DFT results

Crystal, Space group, Functional, Remark, Result
TaNb2B2, "P4/mbm, #127", GGA-PBE, -, unit cell volume 127.5 Å³; number of atoms in the cell 10
TiIr2, Cmmm, GGA-PBEsol, -, unit cell volume 171.6 Å³; number of formula units Z 4
H2V2O5, "C2/m, #12", r²SCAN, -, unit cell volume 166.7 Å³; number of atoms in the cell 18; volume per atom 9.263 Å³
LaMn2, Fd-3m, LDA, not the ground state; doubtful, unit cell volume 376.9 Å³; number of atoms in the cell 24; volume per atom 15.70 Å³